crystal; space group; functional; result
orthorhombic TaLaO₄; -; MACE-MPA-0 (machine-learned potential); heat of formation -3.4 eV/atom
Ac2PtZn3; Pmm2; r2SCAN; "Ac 6d projected DOS at the Fermi level (states/eV per Ac atom) 1.08; Ac 5f projected DOS at the Fermi level (states/eV per Ac atom) 0.19; Pt 5d projected DOS at the Fermi level (states/eV per Pt atom) 0.12; Zn 3d projected DOS at the Fermi level (states/eV per Zn atom) 0.008"